Crystal & Space group & Functional & Remark & Result \\
\hline
LiFeHf₂O₆ & #38 & r2SCAN & not the ground state & unit cell volume (Z = 2) 272.3 Å³; volume per atom 13.61 Å³ \\
Li₂PbZrF₈ & #82 & r2SCAN & - & unit cell volume 299.5 Å³; number of formula units Z 2 \\
Ag3AsO4 & P-43n & r2SCAN & - & unit cell volume 231.4 Å³; number of formula units Z 2 \\
HfPdSi & #62 & PBEsol & - & unit cell volume 188.8 Å³; number of formula units Z 4; volume per atom 15.73 Å³ \\